First-principles data

We ran DFT (r2SCAN) on trigonal Cs3O8RbTe2 (P-3m1) and found that its energy separation ΔE to the next valence band is 0.00 eV.

We ran DFT (r2SCAN) on orthorhombic Br2O4Sr3Te (Amm2) and found that its energy separation ΔE to the next valence band is 0.31 eV.

We ran r2SCAN+rVV10 on triclinic C22H25NO5S (P1) and found that its energy separation ΔE to the next valence band is 0.23 eV.

When tetragonal CaCl4InK (I4mm) is calculated with r2SCAN+rVV10, the energy separation ΔE to the next valence band is 0.97 eV.

When monoclinic HoRb3Se6Y2 (C2/m) is calculated with r2SCAN+rVV10, the energy separation ΔE to the next valence band is 0.00 eV.

We ran r2SCAN+rVV10 on monoclinic C14H9ClN2O2 (P21) and found that its energy separation ΔE to the next valence band is 0.00 eV.

We ran r2SCAN+rVV10 on monoclinic AgBaInP2 (C2/m) and found that its energy separation ΔE to the next valence band is 0.48 eV.

When AuSbTe (C2/c) is calculated with r2SCAN+rVV10, the energy separation ΔE to the next valence band is 0.07 eV.

When monoclinic N3SrTc (C2/c) is calculated with DFT (r2SCAN), the energy separation ΔE to the next valence band is 0.04 eV.

We ran DFT (r2SCAN) on monoclinic B5LiO10Sr2 (P21/m) and found that its energy separation ΔE to the next valence band is 0.00 eV.

We ran r2SCAN+rVV10 on monoclinic Br6IPa (C2/m) and found that its energy separation ΔE to the next valence band is 0.02 eV.

We ran DFT (r2SCAN) on monoclinic La2N2S (C2/c) and found that its energy separation ΔE to the next valence band is 0.15 eV.

When orthorhombic F2Ge (P212121) is calculated with r2SCAN+rVV10, the energy separation ΔE to the next valence band is 0.46 eV.

We ran r2SCAN+rVV10 on C5H6ClCrNO3 (Cc) and found that its energy separation ΔE to the next valence band is 0.00 eV.

We ran r2SCAN+U on orthorhombic Na2NiO3 (Fddd) and found that its energy separation ΔE to the next valence band is 0.00 eV.

When hexagonal BaLiP (P-6m2) is calculated with r2SCAN+rVV10, the energy separation ΔE to the next valence band is 0.42 eV.

When monoclinic LaO6PaRa2 (C2/m) is calculated with DFT (r2SCAN), the energy separation ΔE to the next valence band is 0.02 eV.

When orthorhombic Ba2CaSe3 (Fddd) is calculated with r2SCAN+rVV10, the energy separation ΔE to the next valence band is 0.00 eV.

We ran r2SCAN+rVV10 on rhombohedral Br6GaK2Sc (R-3) and found that its energy separation ΔE to the next valence band is 1.06 eV.

When monoclinic Ca4CdO5 (C2/m) is calculated with DFT (r2SCAN), the energy separation ΔE to the next valence band is 0.00 eV.

When tetragonal Ba3O12SrTi4 (I4mm) is calculated with DFT (r2SCAN), the energy separation ΔE to the next valence band is 0.18 eV.

We ran DFT (r2SCAN) on ScIn3F6 (Fmmm) and found that its energy separation ΔE to the next valence band is 0.00 eV.

We ran r2SCAN+rVV10 on monoclinic C16H14OS (Pc) and found that its energy separation ΔE to the next valence band is 0.00 eV.

When Pb4IF7 (Cmcm) is calculated with DFT (r2SCAN), the energy separation ΔE to the next valence band is 0.00 eV.

When Ge2ON2 (Cmc21) is calculated with DFT (r2SCAN), the energy separation ΔE to the next valence band is 0.00 eV.

We ran DFT (r2SCAN) on NaRaH3 (Pm-3m) and found that its energy separation ΔE to the next valence band is 1.12 eV.

We ran r2SCAN+rVV10 on monoclinic CeCl7Li3 (Cm) and found that its energy separation ΔE to the next valence band is 0.07 eV.

We ran r2SCAN+rVV10 on hexagonal AuK3P2Rb2 (P63/mmc) and found that its energy separation ΔE to the next valence band is 0.00 eV.

We ran DFT (r2SCAN) on KZn4As3 (R-3m) and found that its energy separation ΔE to the next valence band is 0.00 eV.

When trigonal H6LiSr2Tc (P-3m1) is calculated with DFT (r2SCAN), the energy separation ΔE to the next valence band is 0.00 eV.

We ran r2SCAN+rVV10 on Tl2CuPSe4 (I-4) and found that its energy separation ΔE to the next valence band is 0.68 eV.

We ran DFT (r2SCAN) on trigonal F6K2Pd (P-3m1) and found that its energy separation ΔE to the next valence band is 0.03 eV.